compound	space group	theory	result
monoclinic BiBO3	P21/c, No. 14	r²SCAN	conventional cell volume (20 atoms) 261.6 Å³
monoclinic Ru4Rh2NiAl7	C2/m, No. 12	GGA-PBEsol	cell volume V 362.0 Å³; number of atoms in the cell 28
trigonal HfHgTe2	P3m1, No. 156	r²SCAN	conventional cell volume 141.2 Å³; number of formula units Z 1
monoclinic YScGe2O7	C2, No. 5	GGA-PBEsol	cell volume V 286.7 Å³; number of formula units Z 2
monoclinic Zr2Nb3Ga4	P21/c, No. 14	r²SCAN	conventional cell volume (Z = 2) 321.5 Å³; volume per atom 17.86 Å³
MnCoSi	Pnma	GGA-PBEsol	cell volume V 137.0 Å³; number of formula units Z 4
monoclinic C18H8N4O2	P21/c, No. 14	r²SCAN+D3(BJ)	unit cell volume 617.6 Å³; number of atoms in the cell 64; volume per atom 9.651 Å³
triclinic CuPtF6	P-1, No. 2	r²SCAN+rVV10	unit cell volume (Z = 2) 187.7 Å³
trigonal Cs2ThI3Cl3	P3, No. 143	r²SCAN	unit cell volume 395.1 Å³; number of atoms in the cell 9; volume per atom 43.90 Å³
monoclinic Cu2BI5	C2, No. 5	r²SCAN+rVV10	volume of the conventional unit cell (16 atoms) 482.6 Å³
Ga2NbO5	Cc	r²SCAN	unit cell volume (64 atoms) 754.6 Å³
orthorhombic La3Ni2Rh2Si4	Immm, No. 71	r²SCAN	volume of the unit cell (22 atoms) 419.3 Å³
monoclinic GdCu8Cd3AlSn3Se4S12	Pm, No. 6	r²SCAN	unit cell volume (Z = 1) 692.2 Å³; volume per atom 21.63 Å³
triclinic CsTlAg2Br3Cl	P1, No. 1	LDA	volume of the conventional unit cell 246.5 Å³; number of formula units Z 1
orthorhombic ordered Zn0.25Mg0.75Se0.25Te0.75	Pmm2, No. 25	r²SCAN+D4	conventional cell volume 241.9 Å³; number of atoms in the cell 8
Sr3CrAs3	Cmce	r²SCAN+rVV10	cell volume V (Z = 8) 1593 Å³